According to HSE06, a random alloy of Cu2GeSe0.733S2.267 (Imm2) has a gaps to the conduction edge at other points (near k = (0, 0.97, 0.12)) of 0.70 eV, a gaps to the conduction edge at other points (near k = (0, 0.42, 0.02)) of 0.77 eV and a gaps to the conduction edge at other points (near k = (0, 0.76, 0)) of 0.79 eV.

According to HSE06, a random alloy of Ti0.875Hf0.125O2 (Pbca) has a gaps to the conduction edge at other points (near k = (0.32, 0.04, 0)) of 4.11 eV.

At the HSE06 level, a random substitutional alloy of SiSe1.5S0.5 (No. 72) shows a gaps to the conduction edge at other points (near k = (0, 1, 0.17)) of 2.91 eV.

At the HSE06 level, a random substitutional alloy of W0.641Mo0.359S2 (No. 160) shows a gaps to the conduction edge at other points (near k = (0.18, 0.18, 0)) of 1.56 eV.

At the HSE06 level, a random substitutional alloy of GaAs0.622Sb0.378 (No. 216) shows a gaps to the conduction edge at other points (L) of 1.32 eV.

At the HSE06 level, a random substitutional alloy of Ca4Bi1.467Sb0.533O (No. 139) shows a gaps to the conduction edge at other points (near k = (0, 0, 0.48)) of 1.61 eV.